Simulation summary

We ran r2SCAN+U on Au2RuMoO6 (P21/m) and found that its unit cell volume (20 atoms) is 330.0 Å³.

We ran r2SCAN on Ta2Ni7 (C2/m) and found that its volume of the unit cell (18 atoms) is 212.4 Å³ and its volume per atom is 11.80 Å³.

When Ga7PAs4Sb2 (R3m) is calculated with r2SCAN, the volume of the conventional unit cell (hexagonal axes) is 1011 Å³ and the number of formula units Z is 3.

We ran r2SCAN+U on LuYCr2O8 (F222) and found that its conventional cell volume is 618.7 Å³ and its number of atoms in the cell is 48.